Simulation summary

triclinic C16H10Br2F4N6O2 (space group No. 2) / r²SCAN+rVV10 / E_form: -0.29 eV atom⁻¹
tetragonal CaTlRbF4 (space group No. 107) / r2SCAN / principal component of the electric field gradient at the calcium site: 0.67 ×10²¹ V/m² / electric field gradient asymmetry η at the calcium nucleus: 0.00 / magnitude of the Ca quadrupole coupling constant: 0.661 MHz / highest ν_NQR(Ca): 0.142 MHz
cubic GaTlCs2F6 (space group No. 225) / r2SCAN / energy above hull (E_hull): 0.0 meV atom⁻¹ / E_coh: 4.00 eV atom⁻¹ / calculated density: 5.65 g/cm3 / DFT+SOC formation energy: -2.822 eV atom⁻¹
monoclinic Zn2PtBa6 (space group No. 14) / r2SCAN / net spin moment μS from a spin-orbit calculation: 0.14 μB per formula unit
rock-salt magnesia, complex of a Ti atom occupying a Mg lattice site and an O vacancy / r2SCAN / (3+/2+) triple donor level above the valence band: 1.78 eV / (2+/1+) double donor level above the valence band: 2.62 eV / (1+/0) donor level above the valence band: 3.84 eV / (0/1-) acceptor level above the valence band: 5.40 eV
monoclinic PtLa4Se2S (space group No. 10) / r²SCAN+rVV10 / daylight transmittance of a 10 nm film: 73 % / hyperbolic bandwidth: 0.00 eV / average imaginary part of the interband relative permittivity (800–2500 nm): 18
tetragonal tin(IV) selenide (SnSe2) (space group No. 122), -3% [110] uniaxial strain / GLLB-SC / calculated minimum direct energy gap: 2.612 eV [observed: unstrained SnSe2 (CdI2 type, P-3m1): smallest direct gap 1.62 eV (single crystal, 300 K, forbidden direct transitions, optical absorption edge)]
K3Ag3Ta2S8 (space group C2/c) / r²SCAN+rVV10 / calculated direct gap Eg^dir: 2.53 eV / calculated SOC-corrected band gap: 2.50 eV